DFT results

We ran PBEsol on rhombohedral WSiC<sub>2</sub> (R3m) and found that its unit cell volume (hexagonal axes) is 138.2 Å³, its number of formula units Z is 3 and its volume per atom is 11.51 Å³. We ran PBEsol on orthorhombic LaPdGe<sub>2</sub> (Cmcm) and found that its volume of the conventional unit cell (16 atoms) is 329.0 Å³. When rhombohedral ZrMoCN (R3m) is calculated with PBEsol, the cell volume (hexagonal axes) is 132.8 Å³ and the number of atoms in the cell is 12. We ran r2SCAN on tetragonal Ag<sub>2</sub>CoAl<sub>3</sub> (P4/mmm) and found that its unit cell volume (6 atoms) is 87.07 Å³.